DFT results

formula	symmetry	theory	calculated least direct gap [eV]
Ag5PO4Se	P4/nmm, No. 129	r2SCAN	0.97
ScNi2AsO6	R3, No. 146	HSE06	4.89